DFT results

C12H32N2O9 (No. 5) / HSE06+D3(BJ) / unit cell volume (Z = 2): 882.2 Å³